Calculated properties

r2SCAN+rVV10 run on CaGd2ThAs4 (P2/m) finished: calculated band gap = 0.00 eV
DFT (r2SCAN) run on Y2Fe2Si2B (C2/m, No. 12) finished: Vzz(Y) = 1.23 ×10²¹ V/m², ηQ(Y) = 0.15, Vzz(Fe) = 3.46 ×10²¹ V/m², ηQ(Fe) = 0.76, Vzz(Si) = 4.49 ×10²¹ V/m², ηQ(Si) = 0.78
DFT (r2SCAN) run on KMgBe2F8 (P-1, No. 2) finished: net magnetization = 0.08 μB/atom
DFT (r2SCAN) run on Mg3Zr (P4/nmm, No. 129) finished: average Bader volume of Mg = 21.4 Å^3, average Bader volume of Zr = 26.9 Å^3
LAK run on Be2Zn3S5 (R3m, No. 160), at p = 2.5 GPa finished: calculated band gap = 3.55 eV
DFT (LDA) run on Mg2ZnCdSe4 (Cm) finished: calculated band gap = 1.38 eV
OFR2 run on Sc3ZnO (P63/m, No. 176), neutral C_i center, 30 atoms per supercell finished: mean density of states in a window of roughly ±0.4 eV centred on EF = 0.724 states/eV per atom
hybrid DFT (HSE06) run on BaLa3Zn2 (P4mm, No. 99) finished: formation energy per atom = -0.19 eV atom⁻¹